We ran LDA on As2O5 (space group Fdd2, #43) and found that its unit cell volume (56 atoms) is 785.8 Å³.
When ScCuMn2S4 (space group P4/mmm) is calculated with SevenNet-0 (machine-learned potential) (remark: doubtful: it relaxed to a cell whose proportions differ from the given one's by over 8%), the unit cell volume (8 atoms) is 130.9 Å³.
We ran r²SCAN on LuLaO2 (space group R-3m, #166) and found that its unit cell volume (hexagonal axes, Z = 3) is 180.5 Å³.
When ScB2YN4 (space group Pmm2) is calculated with HSE06, the unit cell volume (Z = 1) is 82.31 Å³.
We ran r²SCAN on ErPdAl (space group Pnma) and found that its unit cell volume (Z = 4) is 230.8 Å³.
We ran r2SCAN+D4 on HgAs2 (space group P-3m1, #164) and found that its unit cell volume is 82.11 Å³ and its number of atoms in the cell is 3.
We ran r2SCAN+U on Sr4TiMo3O12 (space group P2/m, #10) and found that its unit cell volume (Z = 1) is 252.2 Å³ and its volume per atom is 12.61 Å³.
We ran SevenNet-0 (machine-learned potential) on CaBiPO6 (space group P312, #149) and found that its unit cell volume is 115.6 Å³, its number of atoms in the cell is 9 and its volume per atom is 12.85 Å³.
We ran GGA-PBEsol on Sn4HfZr3S12 (space group Pm, #6) and found that its unit cell volume is 459.1 Å³ and its number of formula units Z is 1.
When D022 VAl3 is calculated with B3LYP, the unit cell volume is 117.2 Å³ and the number of atoms in the cell is 8.
We ran OFR2 on YRh2GaBC (space group Fmm2, #42) and found that its unit cell volume (Z = 4) is 345.0 Å³ and its volume per atom is 14.37 Å³.
When Mo4Rh8Co3Ni (space group Cm, #8) is calculated with r²SCAN, the unit cell volume (Z = 2) is 427.7 Å³.
When Si3C (space group C2/m, #12) is calculated with GFN1-xTB (tight binding), the unit cell volume (16 atoms) is 260.7 Å³ and the volume per atom is 16.29 Å³.
We ran HISS+SOC on La3SbBiAs (space group C2/c, #15) and found that its unit cell volume is 805.6 Å³, its number of atoms in the cell is 24 and its volume per atom is 33.57 Å³.
We ran HSE06 on ordered Sn0.3Si0.7 (space group R3m, #160) and found that its unit cell volume (hexagonal axes, 30 atoms) is 724.4 Å³.
We ran r²SCAN on Y2GeO5 (space group C2/m, #12) and found that its unit cell volume (32 atoms) is 413.8 Å³.
We ran PBEsol+D3(BJ) on Ag2AlGaS4 (space group I-4) and found that its unit cell volume is 323.4 Å³ and its number of atoms in the cell is 16.
When HfSiAs (space group P4/nmm, #129) is calculated with r2SCAN+rVV10, the unit cell volume is 105.1 Å³, the number of formula units Z is 2 and the volume per atom is 17.52 Å³.
We ran LDA on RuCuAl12 (space group Amm2) and found that its unit cell volume (Z = 2) is 428.8 Å³.
When Ca3PbSe4 (space group Pmmm, #47) is calculated with r²SCAN, the unit cell volume (8 atoms) is 217.2 Å³.
We ran r²SCAN on rock-salt PbSe (space group Fm-3m, #225) and found that its unit cell volume (8 atoms) is 234.9 Å³.
When NaBiHf2O6 (space group P4mm, #99) is calculated with r²SCAN, the unit cell volume is 138.7 Å³, the number of atoms in the cell is 10 and the volume per atom is 13.87 Å³.
We ran r²SCAN on BaW6Br3Cl11 (space group P1, #1) and found that its unit cell volume is 628.9 Å³ and its number of formula units Z is 1.
When Rb2NaIrF6 (space group Fm-3m) is calculated with rev-vdW-DF2, the unit cell volume is 623.9 Å³, the number of atoms in the cell is 40 and the volume per atom is 15.60 Å³.